First-principles data

TaRuNiCu (space group Pmmm) by HISS => volume of the unit cell (4 atoms) 52.11 Å³
triclinic CuWO<sub>4</sub> by r²SCAN => volume of the unit cell 133.6 Å³, number of formula units Z 2, volume per atom 11.13 Å³
NaCaSb (space group Pnma) by r²SCAN => volume of the unit cell 378.4 Å³, number of formula units Z 4, volume per atom 31.53 Å³
Fe<sub>3</sub>Pt (space group P4/mmm) by MEAM (force field) => volume of the unit cell (4 atoms) 49.45 Å³
La<sub>2</sub>CuO<sub>2</sub> (space group I4/mmm) by HSE => volume of the unit cell (Z = 2) 215.8 Å³, volume per atom 21.58 Å³
GaInSb<sub>2</sub> (space group P3m1) by LDA => volume of the unit cell (4 atoms) 122.8 Å³, volume per atom 30.71 Å³
Mg<sub>2</sub>Zn<sub>2</sub>SeTe<sub>3</sub> (space group Fmm2) by MACE-MPA-0 (machine-learned potential) => volume of the unit cell 970.4 Å³, number of formula units Z 4, volume per atom 30.33 Å³
GaAl2(PO4)3 (space group C2) by r²SCAN => volume of the unit cell (36 atoms) 464.0 Å³
Be<sub>3</sub>Mg<sub>3</sub>SeTe<sub>5</sub> (space group P3m1) by HSE => volume of the unit cell 318.8 Å³, number of atoms in the cell 12
CsCl-type SrSe (space group Pm-3m) by HSE => volume of the unit cell (Z = 1) 54.90 Å³
Ca2SnO4 (space group Pbam) by HSE => volume of the unit cell (Z = 2) 182.1 Å³
TaGe (space group P4/nmm) by r²SCAN => volume of the unit cell (Z = 2) 66.96 Å³